DFT results

Eu4Sb2O [I4/mmm] by r2SCAN meta-GGA -> volume of the conventional unit cell (Z = 2) 399.4 Å³